Simulation summary

With DFT (r2SCAN), we obtain for Ca2CoSn2 in C2/m a unit cell volume (Z = 4) of 508.2 Å³.